crystal & space group & method & unit cell volume (Z = 2) [Å³] & volume per atom [Å³] \\
\hline
KCo$_2$F$_6$ & Cm & r2SCAN+U & 250.0 & 13.89 \\